Simulation summary

| Formula | Symmetry | System | Theory | Remark | Result |
|---|---|---|---|---|---|
| Y3Pd3In2Sn | Amm2 | - | r2SCAN meta-GGA | - | electrons per atom (filled shells, In 5p) 2.3; band centre from the Fermi level (filled shells, In 5p) -2.29 eV; electrons per atom (filled shells, Sn 5s) 1.3; band centre from the Fermi level (filled shells, Sn 5s) -7.82 eV; electrons per atom (filled shells, Sn 5p) 2.9; band centre from the Fermi level (filled shells, Sn 5p) -2.79 eV |
| FrNpSe2 | P6_3/mmc | - | r2SCAN+rVV10 shifted to the HSE06 gap | - | calculated onset above band gap 0.15 eV; direct absorption at 589 nm 11 per μm; efficiency of an ideal solar cell 0.5 μm thick by direct absorption 26.1 % |
| Rb2PdF6 | Fm-3m | fluorine vacancy | DD-RSH-CAM | - | transition level above valence band (+1/0) 3.83 eV; transition level below conduction band (+1/0) 5.35 eV; transition level above valence band (0/-1) 7.71 eV; transition level below conduction band (0/-1) 1.46 eV |
| Hf2ZrNi3PdAs4 | Pm | - | r2SCAN meta-GGA | - | mean Bader basin volume (Hf) 13.5 Å³; mean Bader basin volume (Zr) 13.9 Å³; mean Bader basin volume (Ni) 13.1 Å³; mean Bader basin volume (Pd) 18.9 Å³; mean Bader basin volume (As) 20.8 Å³ |
| Ti2Rh3 | I4/mmm | - | r2SCAN meta-GGA | metallic, and in good metals electrons carry most of the heat | bulk over shear modulus 4.12; longitudinal sound speed 5.44 km/s; transverse sound speed 2.33 km/s; mean sound speed 2.63 km/s; Debye temperature 320 K; minimum lattice thermal conductivity 0.94 W/(m K) |
| Ba3Sb2O6 | P-1 | conduction electrons | HSE06 + SOC | - | Seebeck coefficient at 300 K (doping 1e+18 per cm³) -650 μV/K; Seebeck coefficient at 300 K (doping 1e+19 per cm³) -452 μV/K; Seebeck coefficient at 300 K (doping 1e+20 per cm³) -254 μV/K |
| Ti3TaC2 | P63/mmc | P substituting for C, 1 in 16 | r2SCAN+SOC | - | density of states within about 0.4 eV of the Fermi level 0.595 states/eV per atom |
| AgMg2InSe4 | Cm | silver vacancy, in the growth that favours it most | r2SCAN+rVV10 with HSE06 band edges | - | formation energy with Fermi level at valence band top (charge 0) 0.96 eV; formation energy with Fermi level at valence band top (charge -1) 1.08 eV |
| film of Pt5Se4(001) on bcc W(110) | - | - | r2SCAN+rVV10 | - | work of separation 2.79 J/m²; shortest distance across 2.60 Å; contact potential 0.49 eV |
| film of Bi2Ru2O7(111) on Cu(111) | - | - | r2SCAN+rVV10 | - | work of separation 1.88 J/m²; shortest distance across 2.00 Å; contact potential 0.561 eV |
| Sc5CoNi2In2 | P4/mbm | - | r2SCAN meta-GGA | - | electrons per atom (filled shells, In 5s) 1.2; band centre from the Fermi level (filled shells, In 5s) -5.98 eV; electrons per atom (filled shells, In 5p) 2.6; band centre from the Fermi level (filled shells, In 5p) -2.62 eV |
| I41/amd BaCu2O2(100) on P63mc GaN(11-20) | - | - | r2SCAN+rVV10 with HSE06 band edges | - | valence offset (film less substrate) -0.06 eV; conduction offset (film less substrate) -0.67 eV |
| Hf2Ti3Rh | R-3m | - | r2SCAN meta-GGA | - | volume 18.0 Å³ per atom |
| Ba2CaIn2As4 | C2/m | at 300 K | r2SCAN+rVV10 | - | lattice thermal conductivity (a) 1.3 W/(m K); lattice thermal conductivity (b) 2.1 W/(m K); lattice thermal conductivity (c) 1.2 W/(m K) |
| ScHfN2 | P4/mmm | - | PBEsol + SOC | - | superconducting temperature at other mu star (0.10) 1.3 K; superconducting temperature at other mu star (0.16) 0.14 K |
| BeO | - | neutral oxygen vacancy, wurtzite, charge state 0 | CCSD(T) embedded in RPA+ | this method missed its lab check | formation energy (against half a free O2 molecule) 8.15 eV |
| La4PdZn | F-43m | - | r2SCAN meta-GGA | - | interband ε2 (0.5 eV) 103; interband ε2 (0.75 eV) 75; interband ε2 (1 eV) 59; interband ε2 (1.25 eV) 43; interband ε2 (1.5 eV) 34; interband ε2 (2 eV) 19 |
| MoRh4Pt4 | P1 | - | r2SCAN meta-GGA | - | formation energy -0.17 eV per atom |
| CaAgAl2 | R-3m | - | r2SCAN meta-GGA | metallic, and in good metals electrons carry most of the heat | bulk over shear modulus 1.58; longitudinal sound speed 5.57 km/s; transverse sound speed 3.26 km/s; mean sound speed 3.62 km/s; Debye temperature 396 K; minimum lattice thermal conductivity 0.91 W/(m K) |
| FeTa3S6 | P6_322 | - | r2SCAN meta-GGA | - | bulk modulus 88 GPa |
| Hf2TaNbMn4 | P4/mmm | 1 + 1 superlattice | PBEsol+SOC | - | net magnetic moment 0.11 μB per atom |
| Pd5GeAs | P4/mmm | - | r2SCAN meta-GGA | - | resistivity times mean free path along worst axis 15.8 ×10⁻¹⁶ Ω m² |
| PtSi | R-3m | - | r2SCAN meta-GGA | - | states at the Fermi level per eV per atom of its element (Pt 5d) 0.16; states at the Fermi level per eV per atom of its element (Si 3p) 0.26 |
| Cs3UBr2Cl6 | C2/m | - | r2SCAN+U | - | net magnetic moment 0.08 μB per atom |
| ScTiRu | Pmmm | - | r2SCAN-L | - | formation energy -0.40 eV per atom |
| non-crystalline 33.3Ga2O3-66.7HfO2 (mol%) | - | - | r2SCAN+rVV10 | a learned potential made the glass; this method failed its lab check; its conductivities tend to be low | Allen-Feldman thermal conductivity at 300 K 0.801 W/(m K); thermal diffusivity at 300 K 0.317 mm²/s |
| Rb3Ac3NpS8 | R-3m | - | HSE06 hybrid DFT | - | calculated band gap 2.71 eV |
| CsMn2P2 | I4/mmm | - | r2SCAN meta-GGA | - | absorption of a small sphere in water (400 to 700 nm) 14 μm²/μm³; absorption of a small sphere in water (700 to 1350 nm) 3.3 μm²/μm³ |
| LaRhAs | I4_1md | - | r2SCAN meta-GGA | - | lowest optical phonon at the zone centre (negative if imaginary) 64.41 cm⁻¹ |
| Ti2O(PO4)2 | P-1 | interstitial lithium atom | r2SCAN with HSE06 band edges | further charges may be stable | transition level above valence band (+1/0) 3.49 eV; transition level below conduction band (+1/0) 1.31 eV |
| CaRhB4 | Cmmm | - | r2SCAN meta-GGA | - | field gradient Vzz (Ca) 0.72 ×10²¹ V/m²; field gradient's asymmetry (Ca) 0.21; quadrupole coupling size (Ca) 0.713 MHz; highest NQR line (Ca) 0.152 MHz; field gradient Vzz (Rh) 7.95 ×10²¹ V/m²; field gradient's asymmetry (Rh) 0.36 |
| Ba2NbAs3 | Pnma | - | r2SCAN+rVV10 | - | shear modulus 22 GPa; Young's modulus 57 GPa |